Calculated properties

When triclinic LaSi3As5 (P1, triclinic) is calculated with r²SCAN+rVV10, the volume of the unit cell is 429.8 Å³ and the number of formula units Z is 2.